DFT results

| Formula | Space group | Case | Theory | Remark | Result |
|---|---|---|---|---|---|
| ZrNiGe | Pnma | - | r²SCAN | - | mean Bader charge on zirconium atoms 1.55 e; mean Bader charge on nickel atoms -0.50 e; mean Bader charge on germanium atoms -1.05 e |
| Nb₄AsP₃ | C2 | -1.5% biaxial strain in the (001) plane | r²SCAN | - | distance from P to its farthest first-shell neighbor 2.582 angstrom; εzz (z normal to the (001) plane) 0.658 % |
| Y₂Pd₆Sn | P3̄m1 | - | r²SCAN | - | Y 4d contribution to N(EF) in states per eV per Y atom 0.37; Pd 4d contribution to N(EF) in states per eV per Pd atom 0.21; Sn 5s contribution to N(EF) in states per eV per Sn atom 0.070; Sn 5p contribution to N(EF) in states per eV per Sn atom 0.69 |
| CaLaAgTe₃ | P2₁/m | - | r2SCAN+rVV10 | - | energy above the hull (EAH) 21 meV atom⁻¹; cohesive energy 4.30 eV atom⁻¹; crystallographic density Dx 5.95 g cm⁻³; formation energy with SOC -1.436 eV atom⁻¹ |
| AlSb (aluminum antimonide) | P4₂/mnm | negative charge carriers (e⁻) | r2SCAN + SOC | The undoped crystal's own electrons and holes change the coefficient by 10 μV/K or more up to 10¹⁸ per cm³ at 900 K, and the second set's often at heavier doping and lower temperature too. Those values hang on the gap, and on giving electrons and holes the same relaxation time. r2SCAN usually makes a gap too narrow. HSE06 gives these bands a gap of 1.12 eV | Seebeck coefficient S at T = 600 K and doping concentration 1e+18 cm⁻³ -485 μV/K; Seebeck coefficient S at T = 600 K and doping concentration 1e+19 cm⁻³ -293 μV/K; Seebeck coefficient S at T = 600 K and doping concentration 1e+20 cm⁻³ -143 μV/K; Seebeck coefficient S at T = 600 K and doping concentration 1e+21 cm⁻³ -81 μV/K |
| BiScO₄ | P2/c | p-type conduction | r2SCAN + SOC | - | Seebeck coefficient S at T = 300 K and doping concentration 1e+18 cm⁻³ 728 μV/K; Seebeck coefficient S at T = 300 K and doping concentration 1e+19 cm⁻³ 530 μV/K; Seebeck coefficient S at T = 300 K and doping concentration 1e+20 cm⁻³ 334 μV/K; Seebeck coefficient S at T = 300 K and doping concentration 1e+21 cm⁻³ 156 μV/K |
| La₆P₅ | C2/m | - | r2SCAN+rVV10 | - | plasma frequency 2.65 eV; RMS Fermi velocity 4.47 ×10⁵ m/s; ρ0 × λ 32.6 ×10⁻¹⁶ Ω m²; minimum unscreened plasma frequency 2.42 eV; maximum plasma frequency 2.81 eV; ρλ along the most favorable axis 29.0 ×10⁻¹⁶ Ω m² |
| interface between Ru(0001) and YPO₄(100) | - | - | r2SCAN+rVV10 with HSE06 band edges | - | Schottky barrier height for electrons 3.88 eV |
| HgCd₃Te₄ | P4̄3m | Te_Cd | HSE06 | - | double donor level (2+/+) above Ev 0.24 eV; double donor level (2+/+) below Ec 0.88 eV; donor level (+/0) above Ev 0.39 eV; donor ionization energy (+/0) 0.73 eV |
| Nb₂Pt₃S₈ | Pbam | - | r²SCAN | - | αe 0.282; electron polaron stabilization energy 5.6 meV; effective mass of the electron polaron 0.54 m_e; αh 0.401; hole polaron stabilization energy 7.9 meV; m* (hole polaron) 1.3 m_e |
| ThPuBr5 | P21/m | - | r2SCAN+rVV10 | - | first-neighbor distance r(Pu–Br) 2.97 angstrom; first-neighbor distance r(Th–Br) 2.99 angstrom |
| Ca3LaAs3 | P213 | - | HSE06 | - | theoretical direct band gap 1.69 eV; theoretical band gap in the presence of spin-orbit coupling 1.60 eV |